SrPdZnGe2 (I-4m2, tetragonal), neutral Zn-on-Pd antisite defect, 25-atom host supercell, chemical potentials taken from the elemental phases by HSE06 (remark: doubtful: it includes the strain energy of another functional's geometry) → formation energy 0.95 eV
LaMgCrSnO6 (Pc, monoclinic) by r2SCAN+U → bulk modulus 180 GPa